Compound & Symmetry & System & Method & Bulk modulus K [GPa] \\
\hline
Ac2SnO & P4/nmm & - & r²SCAN+rVV10 & 64 \\
Mn2 Na1 O4 & Pnma & - & r²SCAN+U & 119 \\
Au1 Hf1 In1 & F$\bar{4}$3m & - & PET-MAD-S 1.6 (machine-learned potential) & 118 \\
Cr1 Cu2 S4 Si1 & I$\bar{4}$2m & - & DFT (r2SCAN) & 83 \\
Al1 B1 Pt6 Sr2 & R$\bar{3}$m & - & DFT (r2SCAN) & 134 \\
Pd5 Pt5 Sr2 & Pmmm & - & DFT (r2SCAN) & 150 \\
Ca2 Ge3 Th2 & I2$_1$3 & - & DFT (r2SCAN) & 62 \\
Y2MgIr4Ge3 & P-4m2 & - & DFT (r2SCAN) & 158 \\
Ba1 Br1 Pb1 & R$\bar{3}$m & at the lattice parameters of BaPbI & SevenNet-0+D3(BJ) (machine-learned potential) & 9 \\
Hf1 In3 Ni1 Rh2 Zr2 & Amm2 & - & DFT (r2SCAN) & 146 \\
Hf2 Mg3 Ni2 & Cmmm & - & DFT (r2SCAN) & 71 \\
Al1 Na3 S3 & P2$_1$/c & - & DFT (r2SCAN) & 29 \\